DFT results

DD-RSH-CAM run on BeZnTeSe [P1, no. 1] finished: computed energy band gap = 2.9 eV